Within HSE06, C10H8N2S2 (C2221) is found to have a calculated VBM–CBM gap of 4.54 eV.

In4As2S3 (P1, triclinic) was studied in r2SCAN+rVV10, where its calculated VBM–CBM gap equals 1.00 eV.

Within MN12-SX, CF4 phase II is found to have a calculated VBM–CBM gap of 11.82 eV.

Within HSE06, a (110)-oriented NbRu2Fe surface (P4/mmm, tetragonal) (11.0 Å film) is found to have a calculated VBM–CBM gap of 0.00 eV.

Within r2SCAN, Sc3NiIn2 (P4/mmm) is found to have a calculated VBM–CBM gap of 0.00 eV.

Rh5Sn (R32) was studied in HSE06, where its calculated VBM–CBM gap equals 0.00 eV.

Within HSE06+D3, diopside (CaMgSi2O6) (C2/c, monoclinic) is found to have a calculated VBM–CBM gap of 7.20 eV.

Within r2SCAN+rVV10, KGe5Br11 (C2/m) is found to have a calculated VBM–CBM gap of 2.30 eV.

C13H6F5N (P-1) was studied in r2SCAN+rVV10, where its calculated VBM–CBM gap equals 2.44 eV.

Within HSE06, C30H41KO6Si (R3m, rhombohedral) is found to have a calculated VBM–CBM gap of 3.90 eV.

When Cu2HgGeS4 (high-temperature orthorhombic, Pmn21) is measured, the band gap is 1.6 eV. Within HSE06, stannite-type Cu2HgGeS4 is found to have a calculated VBM–CBM gap of 1.12 eV.

Within HSE06, RbCuMoCl6 (C2, monoclinic) is found to have a calculated VBM–CBM gap of 1.64 eV.